DFT results

r2SCAN run on double perovskite OsBa₂NaO₆ finished: total magnetic moment per formula unit = 1.0 Bohr magnetons
r2SCAN run on tetragonal Ag₂Pd₂Ru₅Zr₄Hf₂ in I4/mmm finished: total magnetic moment per formula unit = 0.00 Bohr magnetons
r2SCAN run on monoclinic Ni₂Na₂B₂O₇ in Cc finished: total magnetic moment per formula unit = 0.00 Bohr magnetons
r2SCAN run on V2W4O17 in P-1 finished: total magnetic moment per formula unit = 0.00 Bohr magnetons
PBEsol run on rhombohedral Mn₃ScS₄ in R-3m finished: total magnetic moment per formula unit = 0.00 Bohr magnetons
r2SCAN run on tetragonal Ru₃Hf₅ in P4/mmm finished: total magnetic moment per formula unit = 0.00 Bohr magnetons
r2SCAN run on cubic InReTi₂ in Fm-3m finished: total magnetic moment per formula unit = 0.00 Bohr magnetons
r2SCAN run on monoclinic CuMg₄ in C2/m finished: total magnetic moment per formula unit = 0.00 Bohr magnetons
r2SCAN run on orthorhombic Ni₃Cr₃Li₄O₁₂ in F222 (remark: another spin order may be lower) finished: total magnetic moment per formula unit = 9.99 Bohr magnetons
r2SCAN run on monoclinic NbSc₂O₅ in P2₁/c finished: total magnetic moment per formula unit = 0.00 Bohr magnetons
PBE0 run on chalcocyanite (copper sulfate) (remark: in its own antiferromagnetic order) finished: total magnetic moment per formula unit = 0.00 Bohr magnetons
r2SCAN run on α-ThC2 in C2/c finished: total magnetic moment per formula unit = 0.00 Bohr magnetons